GFN1-xTB (tight binding) predicts that white tin (Sn) (-2% biaxial strain in the (110) plane) has a lowest ω_opt(Γ) (< 0 if imaginary) of -54.40 cm-1. EAM (force field) predicts that Pt3Mo (Pmmn, #59) has a lowest ω_opt(Γ) (< 0 if imaginary) of 52.01 cm-1. r2SCAN predicts that Al2CuAuSe4 (I-4, #82) (+3.38% shear strain between [100] and [001]) has a lowest ω_opt(Γ) (< 0 if imaginary) of 13.08 cm-1. PET-MAD-S 1.6 (machine-learned potential) predicts that Sn2SiGe5 (Cm, #8) has a lowest ω_opt(Γ) (< 0 if imaginary) of 50.28 cm-1. PBEsol gives ZnHg3CdS5 (R3m, #160) a lowest ω_opt(Γ) (< 0 if imaginary) of 20.52 cm-1. SevenNet-l3i5+D3(BJ) (machine-learned potential) gives SnInNaO4 (I-4, #82) a lowest ω_opt(Γ) (< 0 if imaginary) of 129.6 cm-1. MACE-MPA-0 (machine-learned potential) gives Ba2V2Se2OF2 (I4/mmm) (remark: not the ground state) a lowest ω_opt(Γ) (< 0 if imaginary) of 80.80 cm-1. PBEsol gives ZnRa2SeO6 (Fm-3m, #225) (on the lattice of Ra2ZnTeO6) (remark: doubtful: two programs disagree under PBEsol) a lowest ω_opt(Γ) (< 0 if imaginary) of -49.76 cm-1. PET-OMat-S (machine-learned potential) predicts that BaYSb (P4/nmm) has a lowest ω_opt(Γ) (< 0 if imaginary) of 53.21 cm-1. HSE06 gives MoTa2N3 (R32, #155) (+2% uniaxial strain along [0001], other dimensions held) a lowest ω_opt(Γ) (< 0 if imaginary) of 166.8 cm-1. PBEsol gives ScGe2TaO8 (I-4, #82) a lowest ω_opt(Γ) (< 0 if imaginary) of 136.9 cm-1. PET-OMat-S (machine-learned potential) predicts that LiO (P4_2/mnm, #136) (+0.8% uniaxial strain along [100]) has a lowest ω_opt(Γ) (< 0 if imaginary) of 159.5 cm-1. GAM predicts that Cs2NaAlF6 (Fm-3m) has a lowest ω_opt(Γ) (< 0 if imaginary) of 83.50 cm-1, a mean electronic dielectric constant ε∞ of 2.184, a static refractive index n(0) averaged over directions of 1.478 and an extraordinary minus ordinary refractive index of 0.000. PET-OMAD-S (machine-learned potential) gives Si5C (P-6m2, #187) (-3% uniaxial strain along [1-100]) a lowest ω_opt(Γ) (< 0 if imaginary) of 60.37 cm-1. PET-OMat-S (machine-learned potential) gives CaSrO4 (C2, #5) (+3% biaxial strain in the (001) plane, other dimensions held) a lowest ω_opt(Γ) (< 0 if imaginary) of 116.7 cm-1. r2SCAN gives InZrHf2C (P4/mmm, #123) a lowest ω_opt(Γ) (< 0 if imaginary) of 120.0 cm-1.